crystal  space group  method  remark  result
Mo3In  P4/mmm  PET-MAD-S 1.6 (machine-learned potential)  doubtful: it relaxed to a cell whose proportions differ from the given one's by over 8%  unit-cell volume 67.95 Å³; number of atoms in the cell 4
PdPtSe3Te  P21, no. 4  rev-vdW-DF2  -  unit-cell volume (12 atoms) 273.5 Å³
InAlAu4Sc6  I4/mmm, no. 139  hybrid DFT (HSE06)  -  unit-cell volume 481.4 Å³; number of atoms in the cell 24
InAuPd3  Cmcm, no. 63  DFT (r2SCAN)  -  unit-cell volume 335.2 Å³; number of formula units Z 4
PtRb2Br2Cl4  I4/mmm, no. 139  r2SCAN+rVV10  -  unit-cell volume (Z = 2) 502.0 Å³
bismuth antimonate  P21/c, no. 14  DFT (r2SCAN)  -  unit-cell volume 165.4 Å³; number of atoms in the cell 12
BeRb2Cl4  P21/m, no. 11  r2SCAN+rVV10  -  unit-cell volume (14 atoms) 381.5 Å³
InFrSe2  C2/c, no. 15  r2SCANh  -  unit-cell volume (Z = 4) 633.4 Å³
SnInPd  P3m1, no. 156  DFT-PBE  -  unit-cell volume 66.25 Å³; number of atoms in the cell 3
IrTa  P4/mmm, no. 123  DFT (r2SCAN)  -  unit-cell volume (Z = 1) 31.62 Å³
Cd2K4CS2  P4/mmm, no. 123  PET-OMat-S (machine-learned potential)  -  unit-cell volume (9 atoms) 253.6 Å³
Cr2Ir3B5  Imm2  DFT (r2SCAN)  -  unit-cell volume (Z = 2) 199.4 Å³; volume per atom 9.970 Å³
Sc2Te  P-3m1, no. 164  MACE-MPA-0 (machine-learned potential)  -  unit-cell volume 78.85 Å³; number of formula units Z 1
BiZrSc  I4/mmm, no. 139  DFT (r2SCAN)  -  unit-cell volume 291.4 Å³; number of formula units Z 4; volume per atom 24.28 Å³
Sc8Zr2MgZn  I4/mmm  MACE-MPA-0 (machine-learned potential)  -  unit-cell volume 556.5 Å³; number of formula units Z 2
BeZnSe2  R3m  DFT-PBEsol  doubtful: it relaxed to a cell whose proportions differ from the given one's by over 8%  unit-cell volume (hexagonal axes, Z = 3) 235.0 Å³